Computed values

Task: estimate the r2SCAN result for Pd8Pt2Ag (C2/m, no. 12).
Answer: energy above the hull (EAH) 17 meV per atom, cohesive energy (E_coh) 4.29 eV atom⁻¹, D(EF) 1.30 per eV per atom, Sommerfeld constant without mass enhancement 33.8 mJ/(mol K²), ρ_calc 13.42 g/cc and SOC-corrected formation energy -0.023 eV atom⁻¹

Q: What does r2SCAN give for Sr3Pd2P3 (Cmcm, no. 63)?
A: The energy above the hull (EAH) is 34 meV per atom, the cohesive energy (E_coh) is 4.08 eV atom⁻¹, the D(EF) is 0.31 per eV per atom, the Sommerfeld constant without mass enhancement is 5.76 mJ/(mol K²) and the ρ_calc is 5.19 g/cc.

Task: estimate the r2SCAN+rVV10 result for a-As9Se51Te40 (remark: a learned potential made the glass).
Answer: lattice vibrational entropy at room temperature 5.68 k_B per atom and E_ZPE 20.7 meV per atom

Q: What does r2SCAN give for SrGaTaO5 (C2/c, no. 15)?
A: The isochoric molar heat capacity at 50 K is 28.0 J/(mol K), the isochoric molar heat capacity at 100 K is 68.8 J/(mol K), the isochoric molar heat capacity at 200 K is 124.8 J/(mol K), the isochoric molar heat capacity at 298 K is 153.6 J/(mol K), the isochoric molar heat capacity at 600 K is 184.8 J/(mol K) and the isochoric molar heat capacity at 1000 K is 193.6 J/(mol K).

Q: What does a learned potential, harmonic, at constant volume, without any electrons' part, on a structure that the potential relaxed and DFT didn't give for Na3BiO4 (P2/c, no. 13)?
A: The harmonic phonon heat capacity at 298 K calculated with a machine-learned potential is 165.6 J/(mol K).

Task: estimate the PET-OMAD-S (machine-learned potential) result for BaSO3 (P2_1/m, no. 11).
Answer: lowest Γ-point phonon frequency excluding acoustic modes (imaginary reported as negative) 71.20 cm-1, isotropically averaged linear thermal expansion coefficient (TEC) at room temperature 20.43 10⁻⁶/K, average Grüneisen parameter at room temperature 1.514, constant-pressure heat capacity at room temperature 96.80 J/(mol K) and standard entropy at 298.15 K 124.50 J/(mol K)

Task: estimate the r2SCAN result for EuFe2P2 (I4/mmm, no. 139).
Answer: S_vib at 50 K 14.0 J/(mol K), S_vib at 100 K 46.0 J/(mol K), S_vib at 200 K 103.5 J/(mol K), S_vib at 298 K 145.5 J/(mol K), S_vib at 600 K 228.0 J/(mol K) and S_vib at 1000 K 290.5 J/(mol K)

Task: estimate the r2SCAN+U result for Ba3ScTi2O8 (P-3m1, no. 164).
Answer: energy above the hull (EAH) 95 meV per atom, D(EF) 0.23 per eV per atom, Sommerfeld constant without mass enhancement 7.7 mJ/(mol K²) and ρ_calc 5.08 g/cc

Q: What does r2SCAN give for NiPd3Zn (C2/m)?
A: The energy above the hull (EAH) is 41 meV per atom, the cohesive energy (E_coh) is 3.94 eV atom⁻¹, the D(EF) is 0.53 per eV per atom, the Sommerfeld constant without mass enhancement is 6.20 mJ/(mol K²) and the ρ_calc is 10.68 g/cc.

Q: What does r2SCAN give for Sr2IrPd3Ge4 (P-4m2, no. 115)?
A: The energy above the hull (EAH) is 35 meV per atom, the cohesive energy (E_coh) is 4.55 eV atom⁻¹, the D(EF) is 0.45 per eV per atom, the Sommerfeld constant without mass enhancement is 10.6 mJ/(mol K²), the ρ_calc is 8.35 g/cc and the SOC-corrected formation energy is -0.688 eV atom⁻¹.

Q: What does PBEsol+DMFT give for Ir3Cu (P4/mmm, no. 123)?
A: The electronic specific heat coefficient Cel/T is 6.196 mJ/(mol K²).

Task: estimate the r2SCAN+rVV10 result for K4Y3MnTe8 (R-3m).
Answer: energy above the hull (EAH) 53 meV per atom, cohesive energy (E_coh) 3.92 eV atom⁻¹, D(EF) 0.23 per eV per atom, Sommerfeld constant without mass enhancement 8.6 mJ/(mol K²), ρ_calc 4.58 g/cc and SOC-corrected formation energy -1.403 eV atom⁻¹